{"compound": "NpCs3O2Cl4", "space_group": "C2/c", "method": "r2SCAN+U", "net magnetic moment μ [Bohr magnetons per atom]": 0.20}